Calculated properties

monoclinic ZnHfF6 (zinc hafnium fluoride) in P21/c, no. 14 was studied in DFT (r2SCAN), where its high-frequency dielectric constant equals 2.16, its frequency of the softest optical mode at the Brillouin-zone center equals 43 cm-1 and its highest Γ-point phonon frequency including LO–TO splitting equals 657 cm-1.